{"formula": "lithium thallium phosphide Li3TlP", "sg": "P-3m1, No. 164", "xc": "DFT-r2SCAN", "total spin moment per formula unit [μB]": 0.00}